Sn4TiO10 (P-1, triclinic), F_i by the study of a defect in HSE06 (with r²SCAN's lattice and size correction) -> HSE06 donor ionization energy 1.55 eV, HSE06 acceptor ionisation energy of the defect, measured from the top of the valence band 2.16 eV, distance of the deepest charge transition level from the closer band edge, calculated with HSE06 1.55 eV